DFT results

Calculations on Rb3ZrBBr10 (space group R3m, no. 160) with r²SCAN yield a density of 2.81 g/cm³ and a cohesive energy of 3.35 eV/atom. With r²SCAN+rVV10, we obtain for cesium silver cobalt telluride (CsAgCoTe2) (space group Cccm, no. 66) a density of 6.00 g/cm³, an energy above competing phases of 22 meV/atom and a cohesive energy of 3.29 eV/atom. With r²SCAN, we obtain for scandium tungsten nitride (ScWN3) (space group R3c, no. 161) a density of 7.78 g/cm³ and a cohesive energy of 6.38 eV/atom. Calculations on thallium silver sulfide (TlAgS) (space group P4/nmm, no. 129) with r²SCAN yield a density of 7.95 g/cm³, an energy above competing phases of 23 meV/atom and a cohesive energy of 2.91 eV/atom. Calculations on copper iron oxide (CuFe3O6) (space group C2/m, no. 12) with r²SCAN+U yield a density of 5.06 g/cm³, an energy above competing phases of 183 meV/atom and a states at Fermi level of 0.03 per eV per atom. Calculations on magnesium chromium niobium oxide (Mg2CrNbO6) (space group R3, no. 146) with r²SCAN+rVV10 yield a density of 4.65 g/cm³, an energy above competing phases of 49 meV/atom and a cohesive energy of 5.99 eV/atom. With r²SCAN, we obtain for vacancy-ordered double perovskite Cs2SnCl6 (space group Fm-3m, no. 225) a density of 3.44 g/cm³ and a cohesive energy of 3.18 eV/atom. With r²SCAN, we obtain for technetium oxide (TcO2) (space group Pbcn, no. 60) a density of 7.00 g/cm³, an energy above competing phases of -235 meV/atom and a cohesive energy of 5.65 eV/atom. In experiments on TcO2 (P21/c), the density is 6.9 g/cm³. With r²SCAN, we obtain for K2Si4O9 (space group P63/m) a density of 3.08 g/cm³, an energy above competing phases of -6 meV/atom and a cohesive energy of 5.90 eV/atom. In experiments on K2Si4O9 (phase not stated), the density is 2.335 g/cm³. With r²SCAN, we obtain for barium hafnium selenide (Ba2HfSe4) (space group I4/mmm, no. 139) a density of 5.84 g/cm³ and a cohesive energy of 4.97 eV/atom. With r²SCAN, we obtain for lithium scandium niobium carbide (LiSc2NbC2) (space group P63/mmc, no. 194) a density of 3.64 g/cm³, an energy above competing phases of 55 meV/atom and a states at Fermi level of 0.56 per eV per atom. Calculations on lithium copper antimonide (Li2CuSb) (space group F-43m, no. 216) with r²SCAN yield a density of 5.29 g/cm³, an energy above competing phases of 33 meV/atom and a cohesive energy of 2.87 eV/atom. With r²SCAN+rVV10, we obtain for thallium calcium bismuth telluride (TlCa2BiTe4) (space group Cmmm, no. 65) a density of 6.25 g/cm³, an energy above competing phases of 14 meV/atom and a cohesive energy of 3.54 eV/atom. With r²SCAN, we obtain for U5C2PS2 (space group R-3m, no. 166) a density of 11.13 g/cm³, a cohesive energy of 6.24 eV/atom and a states at Fermi level of 0.70 per eV per atom. With GGA-PBE, we obtain for cubic K2ReBr6 (space group Fm-3m, no. 225) a density of 4.11 g/cm³, an energy above competing phases of -17 meV/atom and a cohesive energy of 2.97 eV/atom. As measured, it has a density of 4.4 g/cm³ (J1_1 type, X-ray density). Calculations on Y2Ti2O5S2 (space group I4/mmm, no. 139) with r²SCAN+rVV10 yield a density of 4.28 g/cm³, an energy above competing phases of -31 meV/atom and a cohesive energy of 6.78 eV/atom. Calculations on elpasolite Cs2NaLaCl6 with r²SCAN+rVV10 yield a density of 3.29 g/cm³, an energy above competing phases of 17 meV/atom and a cohesive energy of 4.01 eV/atom. As measured, Cs2NaLaCl6 (elpasolite, Fm-3m) has a density of 3.26 g/cm³ (single crystal, Ce-doped). Calculations on fluorite-type LaH2 (space group Fm-3m, no. 225) with r²SCAN yield a density of 5.15 g/cm³, an energy above competing phases of -17 meV/atom, a cohesive energy of 3.60 eV/atom and a states at Fermi level of 0.30 per eV per atom. As measured, it has a density of 5.14 g/cm³ (fcc). With GGA-PBE, we obtain for lithium chromium vanadium fluoride (LiCrVF6) (space group P-31c, no. 163) a density of 3.70 g/cm³, an energy above competing phases of 36 meV/atom and a cohesive energy of 4.70 eV/atom. Calculations on VSiB (space group Pmmm, no. 47) with r²SCAN yield a density of 4.98 g/cm³, an energy above competing phases of 23 meV/atom, a cohesive energy of 5.78 eV/atom and a states at Fermi level of 0.26 per eV per atom. Calculations on potassium copper fluoride (KCu2F5) (space group Cmmm, no. 65) with r²SCAN yield a density of 4.25 g/cm³, an energy above competing phases of 28 meV/atom and a cohesive energy of 3.78 eV/atom. With r²SCAN, we obtain for BePO3F (space group P3m1, no. 156) a density of 1.76 g/cm³, an energy above competing phases of 14 meV/atom and a cohesive energy of 5.50 eV/atom. With r²SCAN+D4, we obtain for (As4S4)(SBr2) (space group P1, no. 1) a density of 3.26 g/cm³. With r²SCAN+rVV10, we obtain for barium bismuth hydride (Ba2BiH) (space group Pnma, no. 62) a density of 6.38 g/cm³, an energy above competing phases of 24 meV/atom and a cohesive energy of 3.36 eV/atom.